Computed values

When Ni₄MgTh [F-43m] is calculated with DFT-r2SCAN, the volume of the conventional unit cell is 349.7 Å³ and the number of formula units Z is 4.

When Heusler Ru2HfSn [Fm-3m] is calculated with DFT-r2SCAN, the volume of the conventional unit cell is 262.6 Å³ and the number of atoms in the cell is 16.

We ran DFT-HSE06 on TaNbAsBi [Pmm2] and found that its volume of the conventional unit cell is 158.9 Å³ and its number of atoms in the cell is 8.

When La₂K₃AsS₂ [R-3m] is calculated with DFT-r2SCAN, the volume of the conventional unit cell (hexagonal axes) is 942.0 Å³ and the number of atoms in the cell is 24.